DFT results

DFT-r2SCAN run on orthorhombic Ta20Os7Au3 (Amm2, No. 38) finished: magnetic moment = 0.00 μB/formula unit
rev-vdW-DF2 run on orthorhombic FeSiO3 (ferrous metasilicate) (Pbca, No. 61) (remark: it relaxed far from the starting structure; in its own antiferromagnetic order) finished: magnetic moment = 0.00 μB/formula unit
DFT-r2SCAN run on orthorhombic ZrVCo (Amm2, No. 38) finished: magnetic moment = 0.00 μB/formula unit
DFT-r2SCAN run on tetragonal FeRuPt4Ni4 (P4mm, No. 99) (remark: another spin order may be lower) finished: magnetic moment = 8.06 μB/formula unit
DFT-r2SCAN run on orthorhombic ScIrAs (Pnma, No. 62) finished: magnetic moment = 0.00 μB/formula unit
DFT-r2SCAN run on orthorhombic Ca2GaSi3 (Imm2, No. 44) finished: magnetic moment = 0.00 μB/formula unit
MVS run on tetragonal Ca2VO4 (I4/mmm, No. 139) (remark: other calculations of this phase find no net moment) finished: magnetic moment = 0.97 μB/formula unit
HSEsol run on L21 Ni2HfAl finished: magnetic moment = 0.6 μB/formula unit
DFT-PBEsol run on CoAgRu6 (P2/m) (remark: another spin order may be lower) finished: magnetic moment = 1.42 μB/formula unit
r2SCAN+U run on orthorhombic Sr3NiO4 (Immm, No. 71) finished: magnetic moment = 0.00 μB/formula unit
DFT-PBEsol run on LiMgIrZn (F-43m) finished: magnetic moment = 0.00 μB/formula unit
vdW-DF-cx+SOC run on tetragonal USb2 (uranium diantimonide) (P4/nmm, No. 129) finished: magnetic moment = 0.00 μB/formula unit
DFT-r2SCAN run on Ta2OF4 (Im-3m) finished: magnetic moment = 0.6 μB/formula unit
r2SCAN+U run on orthorhombic CsMn2O4 (Pmmn, No. 59) finished: magnetic moment = 7.0 μB/formula unit
DFT-r2SCAN run on PbZrF6 (Cmme) finished: magnetic moment = 0.00 μB/formula unit
r2SCAN+rVV10 run on trigonal GeSb2O6 (P312, No. 149) finished: magnetic moment = 0.00 μB/formula unit
DFT-r2SCAN run on monoclinic NaScGe2O6 (C2/c, No. 15) finished: magnetic moment = 0.00 μB/formula unit
PBE0 run on orthorhombic Hg3ZrF10 (Cmcm, No. 63) finished: magnetic moment = 0.00 μB/formula unit
PBE+U run on monoclinic Ba3CaMn4F16 (Cm, No. 8) finished: magnetic moment = 0.00 μB/formula unit
DFT-r2SCAN run on SmCu2O4 (C2/c) (remark: 4f moments left out) finished: magnetic moment = 0.00 μB/formula unit
HSE06+D3 run on tetragonal Cu2AuPS4 (I-4, No. 82) finished: magnetic moment = 0.00 μB/formula unit
DFT-r2SCAN run on monoclinic Li3MnIrO5 (C2/m, No. 12) finished: magnetic moment = 0.00 μB/formula unit
HSE06+D3 run on orthorhombic ScIrSeS2 (Pnma, No. 62) finished: magnetic moment = 0.00 μB/formula unit
DFT-r2SCAN run on rhombohedral YAlO3 (yttrium orthoaluminate) (R-3c, No. 167) finished: magnetic moment = 0.00 μB/formula unit
HSE06+D3 run on triclinic SbAsTe3 (P1, No. 1) finished: magnetic moment = 0.00 μB/formula unit
DFT-PBEsol run on cubic Fe8Co4SiGe3 (P-43m, No. 215) (remark: another spin order may be lower) finished: magnetic moment = 19.80 μB/formula unit
r2SCAN+U run on CoV2O6 (Amm2) finished: magnetic moment = 0.00 μB/formula unit
DFT-PBE run on orthorhombic Cr11MnP6 (Imm2, No. 44) (remark: another spin order may be lower) finished: magnetic moment = 4.45 μB/formula unit
DFT-r2SCAN run on β-potassium chromate(VI) finished: magnetic moment = 0.00 μB/formula unit
DFT-r2SCAN run on rhombohedral MgTiO2 (R-3m, No. 166) finished: magnetic moment = 0.00 μB/formula unit
DFT-r2SCAN run on cubic LuNi4PbB (F-43m, No. 216) finished: magnetic moment = 0.00 μB/formula unit
WC run on orthorhombic FeCoPtNi (Pmmm, No. 47) finished: magnetic moment = 5.60 μB/formula unit